Calculated properties

crystal	space group	functional	reflectance (λ = 450 nm) [%]	reflectance (λ = 550 nm) [%]	reflectance (λ = 633 nm) [%]	reflectance (λ = 650 nm) [%]
SrAu8Bi3	P3m1	r2SCAN	60	62	65	65
V7Au	Pm-3	r2SCAN	58	61	66	67
Mg8Pt2Cu	Immm	r2SCAN	64	60	68	71
BiTi4N2S	P-6m2	r2SCAN	53	51	56	56